DFT results

[r2SCAN+rVV10 and r2SCAN] 6H-cadmium iodide (P3m1, no. 156): electron Fröhlich parameter αe = 2.19, polaron binding energy for electrons = 36 meV, electron polaron effective mass = 0.87 m_e, valence-band Fröhlich constant = 2.92, binding energy of the hole polaron = 48 meV, mean LO phonon frequency ωLO = 16 meV
[r2SCAN] La₂SeF₄ (R-3m, no. 166): electron Fröhlich parameter αe = 4.58, polaron binding energy for electrons = 200 meV, electron polaron effective mass = 6.0 m_e, valence-band Fröhlich constant = 4.43, binding energy of the hole polaron = 195 meV, mean LO phonon frequency ωLO = 41 meV
[r2SCAN] CaTi₄O₉ (P4/n, no. 85): electron Fröhlich parameter αe = 2.56, polaron binding energy for electrons = 211 meV, electron polaron effective mass = 2.9 m_e, valence-band Fröhlich constant = 4.45, binding energy of the hole polaron = 381 meV, hole-polaron mass m_pol = 19 m_e
[r2SCAN] Ca2GaAlO5 (Ima2): electron Fröhlich parameter αe = 1.97, polaron binding energy for electrons = 149 meV, electron polaron effective mass = 0.67 m_e, mean LO phonon frequency ωLO = 74 meV
[r2SCAN] CuMgVO4 (Cmcm): electron Fröhlich parameter αe = 5.05, polaron binding energy for electrons = 271 meV, valence-band Fröhlich constant = 4.20, binding energy of the hole polaron = 216 meV, mean LO phonon frequency ωLO = 49 meV
[r2SCAN] Cu2CdGeSeS3 (Cm): electron Fröhlich parameter αe = 0.210, polaron binding energy for electrons = 6.1 meV, electron polaron effective mass = 0.12 m_e, valence-band Fröhlich constant = 0.544, binding energy of the hole polaron = 16 meV, mean LO phonon frequency ωLO = 29 meV
[r2SCAN+rVV10 and r2SCAN] KHg(CN)₂I (Cmcm, no. 63): electron Fröhlich parameter αe = 6.37, valence-band Fröhlich constant = 6.27, mean LO phonon frequency ωLO = 14 meV
[r2SCAN] hexagonal lithium cadmium borate: electron Fröhlich parameter αe = 1.87, polaron binding energy for electrons = 128 meV, electron polaron effective mass = 0.70 m_e, valence-band Fröhlich constant = 3.89, binding energy of the hole polaron = 271 meV, hole-polaron mass m_pol = 5.1 m_e
[r2SCAN] triclinic calcium arsenate fluoride apatite: electron Fröhlich parameter αe = 2.89, polaron binding energy for electrons = 156 meV, electron polaron effective mass = 0.91 m_e, mean LO phonon frequency ωLO = 52 meV
[r2SCAN+rVV10 and r2SCAN] SeO2 (Cc): electron Fröhlich parameter αe = 4.46, polaron binding energy for electrons = 195 meV, valence-band Fröhlich constant = 5.79, mean LO phonon frequency ωLO = 39 meV
[r2SCAN+rVV10 and r2SCAN] CdIn4P4S (R3m): electron Fröhlich parameter αe = 0.166, polaron binding energy for electrons = 6.6 meV, electron polaron effective mass = 0.090 m_e, valence-band Fröhlich constant = 0.460, binding energy of the hole polaron = 18 meV
[r2SCAN] BaSi₇N₁₀ (Pc, no. 7): electron Fröhlich parameter αe = 2.76, polaron binding energy for electrons = 149 meV, electron polaron effective mass = 1.4 m_e, valence-band Fröhlich constant = 5.17, binding energy of the hole polaron = 292 meV
[r2SCAN+rVV10 and r2SCAN] BaMg2BiSb (P3m1): electron Fröhlich parameter αe = 0.696, polaron binding energy for electrons = 14 meV, electron polaron effective mass = 0.40 m_e, valence-band Fröhlich constant = 0.611, binding energy of the hole polaron = 13 meV, hole-polaron mass m_pol = 0.42 m_e
[r2SCAN] Hf₂Pd₂GaSb (I-42d, no. 122): electron Fröhlich parameter αe = 0.186, polaron binding energy for electrons = 4.6 meV, electron polaron effective mass = 0.58 m_e, valence-band Fröhlich constant = 0.221, binding energy of the hole polaron = 5.4 meV
[r2SCAN] barium molybdate (I4₁/amd, no. 141): electron Fröhlich parameter αe = 4.10, polaron binding energy for electrons = 172 meV, electron polaron effective mass = 3.0 m_e, mean LO phonon frequency ωLO = 40 meV
[r2SCAN+rVV10 and r2SCAN] BaCu₂SnSeS₃ (P1, no. 1): electron Fröhlich parameter αe = 0.699, polaron binding energy for electrons = 16 meV, electron polaron effective mass = 0.31 m_e, valence-band Fröhlich constant = 1.31, binding energy of the hole polaron = 31 meV, hole-polaron mass m_pol = 0.91 m_e